At the LDA level, monoclinic YScO4 in No. 8 shows a mean electronic dielectric constant ε_∞ of 4.605 and a long-wavelength index of refraction (isotropic average) of 2.146.
According to r2SCAN, triclinic AgZn2I5 in No. 1 has a mean electronic dielectric constant ε_∞ of 4.134 and a long-wavelength index of refraction (isotropic average) of 2.033.
According to r2SCAN, monoclinic K3GeSe3 in No. 12 has a mean electronic dielectric constant ε_∞ of 4.037 and a long-wavelength index of refraction (isotropic average) of 2.009.
At the r2SCAN+D3(BJ)-ATM level, Ba4Sn2SeS7 in P1 shows a mean electronic dielectric constant ε_∞ of 4.610 and a long-wavelength index of refraction (isotropic average) of 2.147.
At the LDA level, triclinic AlPTeSe3 in No. 1 (remark: doubtful) shows a mean electronic dielectric constant ε_∞ of 7.596 and a long-wavelength index of refraction (isotropic average) of 2.756.
At the EV93 level, tetragonal CuMgZnAlTe4 in No. 82 shows a mean electronic dielectric constant ε_∞ of 7.473 and a long-wavelength index of refraction (isotropic average) of 2.734.
According to r2SCAN, triclinic Ru3As7P5 in No. 1 (remark: doubtful) has a mean electronic dielectric constant ε_∞ of 17.55 and a long-wavelength index of refraction (isotropic average) of 4.189.
At the r2SCAN+D3(BJ) level, monoclinic KNa2PO3S in No. 8 ((001) biaxial strain, ε_∥ = -1.5%, ε_⊥ = 0) shows a mean electronic dielectric constant ε_∞ of 2.671 and a long-wavelength index of refraction (isotropic average) of 1.634.